Simulation summary

[r²SCAN] Ag2BiSbS4 (Imma): effective mass of electrons = 0.29 m0
[HSE] HoB2C2 (P4/mbm): intrinsic Saa(300 K) = -1 μV/K, intrinsic Saa(600 K) = -3 μV/K, intrinsic Saa(900 K) = -4 μV/K, Seebeck tensor component Scc at room temperature without doping = -11 μV/K, Seebeck tensor component Scc at 600 K without doping = -22 μV/K, Seebeck tensor component Scc at 900 K without doping = -28 μV/K
[r2SCAN with HSE06 band edges] pseudowollastonite (CaSiO3) (C2/c), Cl substitutional on O (Cl_O), Wyckoff position 8f (0.15, 0.15, 0.19), at the chemical potential limit most favorable to the defect: E_form (EF at midgap) = 1.49 eV
[r²SCAN] Zr4CuAu (P4/mmm): D(EF) with spin-orbit interaction = 0.60 per eV per atom
[r²SCAN] NiSb on AlGaAs2(001): specific interface energy γi = 0.95 J m-2
[r2SCAN+rVV10] Y2Bi4O8Te (001) (P42/mcm): specific surface energy = 0.37 J m-2
[HSE] Tl2HfSe3 (P21/m), N substitutional on Se (N_Se), reduced coordinates (0.69, 0.25, 0.01), position 2e: (−/0) thermodynamic transition level above the valence band edge = 0.00 eV, (−/0) thermodynamic transition level below the conduction band edge = 1.02 eV
[PBEsol on HSE06 bands + spin-orbit coupling] 1T-ZrS2, hole transport: highest phonon energy ħω_max = 43 meV
[r2SCAN+rVV10] AgPuH2Br8 (P-1): volume = 28.0 Å3/atom
[PET-OMat-S (machine-learned potential)] CaZnSi (P63/mmc), Ni substituting for Zn, 1 in 8: ΔE_sub = 0.09 eV
[r²SCAN] BaCuGe (Pnma): ε2 at 3 eV excluding the intraband (Drude) term = 9.2, ε2 at 5 eV excluding the intraband (Drude) term = 5.6
[HSEsol] TlTmTe2 (R-3m) (remark: 4f levels left out): theoretical direct band gap = 1.94 eV, theoretical Eg^SOC = 0.69 eV